Simulation summary

Formula  Symmetry  Functional  Result
As1 Cd1 P1 Pb1  R3m  PET-OMAD-S (machine-learned potential)  cell volume (hexagonal axes) 334.3 Å³; number of atoms in the cell 12
Ag1 Rh1  Cmmm  DFT-PBEsol  cell volume V 60.48 Å³; number of formula units Z 2; volume per atom 15.12 Å³
Al2 As1 Bi2 In1  Cm  DFT-PBE  cell volume V (Z = 2) 378.3 Å³
In3Al2P5  I-4m2  GFN1-xTB (tight binding)  unit cell volume 487.5 Å³; number of atoms in the cell 20; volume per atom 24.38 Å³
Br2 Cl2 Hf1  P2/c  rVV10  conventional cell volume 298.5 Å³; number of formula units Z 2
Eu1 Ga3 Ir1  I4mm  DFT (r2SCAN)  unit-cell volume (10 atoms) 195.9 Å³
Ir2 Ti1  C2/m  DFT (r2SCAN)  cell volume (Z = 4) 174.4 Å³
ordered Al$_{1.5}$Ga$_{0.5}$O$_{3}$  R-3  MACE-MPA-0 (machine-learned potential)  volume of the conventional unit cell (hexagonal axes) 542.6 Å³; number of atoms in the cell 60; volume per atom 9.043 Å³
As1 P1 Sn1 Zn1  R3m  MACE-MPA-0 (machine-learned potential)  cell volume (hexagonal axes, 12 atoms) 298.9 Å³; volume per atom 24.91 Å³
Po3TeCl4  Cm  rVV10  volume of the unit cell 497.8 Å³; number of atoms in the cell 16
Au1 Ca4 In3  Im-3m  DFT-PBEsol  cell volume V 417.4 Å³; number of formula units Z 2
Al5 In1 N6  P2/m  PET-MAD-S 1.6 (machine-learned potential)  unit-cell volume (Z = 1) 108.2 Å³
Pd1 S2 Se1 Sn1  C2/m  rVV10  unit cell volume (20 atoms) 502.4 Å³
L12 TiPt$_{3}$  -  DFT (r2SCAN)  unit cell volume (4 atoms) 60.28 Å³; volume per atom 15.07 Å³
GaAlP2  R3m  r2SCAN+D4  unit cell volume (hexagonal axes) 242.5 Å³; number of formula units Z 3
half-Heusler CePtBi  -  DFT-PBEsol  unit cell volume 309.3 Å³; number of formula units Z 4; volume per atom 25.77 Å³
B2 YMg  -  BLYP  volume of the conventional unit cell 55.88 Å³; number of atoms in the cell 2
inverse perovskite Sr$_{3}$SnO  -  DFT-PBEsol  unit cell volume (Z = 1) 132.6 Å³; volume per atom 26.53 Å³
Ge6 Mg1 Rh6 Y4  Im-3m  DFT (r2SCAN)  unit cell volume 613.4 Å³; number of formula units Z 2
In1 Zn3 Zr2  Pmm2  SevenNet-0 (machine-learned potential)  cell volume (6 atoms) 112.6 Å³
C2 Hf1 Mo1 V1  R3m  SevenNet-0 (machine-learned potential)  cell volume V (hexagonal axes, 15 atoms) 184.9 Å³; volume per atom 12.33 Å³
VTa5Pt2  P-4m2  DFT (r2SCAN)  unit cell volume (Z = 1) 133.8 Å³; volume per atom 16.73 Å³
B1 C1 Ce1 Cs1 N2 O3  P-1  r2SCAN+rVV10  cell volume V (Z = 2) 290.5 Å³
Rb2CdF2Cl2  P4/mmm  rev-vdW-DF2  volume of the unit cell (7 atoms) 186.7 Å³